Calculated properties

formula, symmetry, method, result
Pa3PuO8, "Pm-3m, #221", r2SCAN+U, "unscreened intraband plasma energy 1.35 eV; energy of the lowest-lying plasmon 12.54 eV; fraction of incident sunlight absorbed by an opaque specimen 80 %; visible light transmittance of a 10 nm film 82 %; mean ε2 over 800–2500 nm (interband only, no Drude term) 6.7"
Ho2RhSi3, P63/mmc, r2SCAN meta-GGA, unscreened intraband plasma energy 2.91 eV; lowest principal unscreened plasma frequency 2.85 eV; energy of the lowest-lying plasmon 16.38 eV; fraction of incident sunlight absorbed by an opaque specimen 48 %; visible light transmittance of a 10 nm film 25 %; width of the hyperbolic frequency range 0.00 eV